Calculated properties

Compound & Space group & Method & Electron density-of-states effective mass [m₀] & DOS effective mass m$_d$* for holes [m₀] & Smallest splitting between the lowest and next conduction bands near the conduction band minimum [eV] & Smallest principal value of the conduction-band effective mass tensor [m₀] & Electron effective mass in the heaviest direction [m₀] & Splitting between the spin-up and spin-down conduction band minima [eV] \\
\hline
ilmenite NaBiO3 & R-3 & r²SCAN+rVV10 & 0.39 & 24.82 & 2.37 & 0.36 & 0.49 & 0.00 \\